* orthorhombic Ba₃Sn(PF₆)₈ (Amm2): HSE06+D3 total spin moment 0.00 μB/formula unit
* tetragonal BaCu₈P₄ (I4/m): r2SCAN meta-GGA total magnetic moment 0.00 μB/formula unit
* orthorhombic NpO(PO₄) (Pnma): r2SCAN meta-GGA total magnetic moment 0.00 μB per formula unit
* rhombohedral MgPtO₃ (R-3): r2SCAN meta-GGA total magnetic moment per formula unit 0.00 Bohr magnetons
* orthorhombic Li₂AuAlSb₂ (Pna2₁): HSE06 hybrid DFT total moment μ_tot 0.00 μB per formula unit
* tetragonal LiPd (I4₁/amd): r2SCAN meta-GGA net magnetic moment 0.00 μB/formula unit
* cubic CoNiBe₂ (Fm-3m): DFT (PBEsol) magnetic moment 0.00 μB/formula unit
* orthorhombic LaIr₂B₂ (Fddd): DFT (PBE) total moment μ_tot 0.00 μB per formula unit
* Ti3Ta2Ga2C4 (R-3m): r2SCAN meta-GGA total magnetic moment 0.00 μB per formula unit
* tetragonal CoNi₂OsRhIr₂Pt₃ (P4mm): DFT (PBEsol) (remark: the magnetic order is undecided) total spin moment per formula unit 2.99 μB
* hexagonal Zr₃V₂Sn₃ (P6₃/mcm): r2SCAN meta-GGA net moment per formula unit 0.00 μB
* Mn3AlAs3 (C2221): r2SCAN meta-GGA magnetic moment per formula unit 1.00 μB
* BiCdO2Br (Cmcm): r2SCANh total magnetic moment per formula unit 0.00 μB
* tetragonal AgMn₂InTe₄ (I-42m): r2SCAN+rVV10 magnetic moment 0.00 μB per formula unit
* Ag2PdF5 (Immm): r2SCAN meta-GGA magnetic moment 0.00 μB/formula unit
* PdPtZnPb (Cmcm): r2SCAN meta-GGA magnetic moment per formula unit 0.00 μB
* PuAsTe (P4/nmm): WC (remark: other calculations of this phase find no net moment) total magnetic moment 4.75 μB per formula unit
* cubic Yb₃BiN (Pm-3m): DFT (PBE) net moment 0.00 μB/formula unit
* Sr2MnGeSe5 (Cmc21): r2SCAN+rVV10 total magnetic moment 0.00 μB per formula unit
* cubic Ru₂FeAl (Fm-3m): TM (remark: not the ground state) total magnetic moment 3.09 μB per formula unit
* rhombohedral Li₂MnWO₆ (R3): r2SCAN+U total spin moment 0.00 μB per formula unit
* tetragonal Ti₄NiGe₃ (I4/mcm): r2SCAN meta-GGA magnetic moment 3.25 μB per formula unit
* monoclinic Co₅Ge (P2/m): r2SCAN+rVV10 (remark: another spin order may be lower) net magnetic moment 8.41 μB per formula unit
* FeAsO4 (I41md): PBEsol+SOC (remark: other calculations of this phase find no net moment) total moment μ_tot 1.00 μB per formula unit
* rhombohedral Tl₂AgSbSe₄ (R3m): r2SCAN+rVV10 net magnetic moment 0.00 μB per formula unit
* K2Mn4As3F (I-4m2): r2SCAN+rVV10 net moment per formula unit 0.00 μB
* monoclinic Cu₂CoMn₃O₈ (P2/c): PBE+U (remark: another spin order may be lower) magnetic moment 12.00 μB per formula unit
* orthorhombic Ba₂Cu₃O₆ (Pmmm): r2SCAN meta-GGA total spin moment 1.00 μB/formula unit
* tetragonal FeSnF₅ (I4): r2SCAN+U magnetic moment 0.00 μB/formula unit
* Cr3Fe3SiAs2 (P-62m): r2SCAN meta-GGA net magnetic moment 0.00 μB per formula unit
* tetragonal CoRu₂Sb (P4/mmm): DFT (PBEsol) (remark: not the ground state; doubtful) total spin moment 1.65 μB per formula unit
* orthorhombic Rb₂PdO₂ (Immm): DFT (PBE) net moment per formula unit 0.00 μB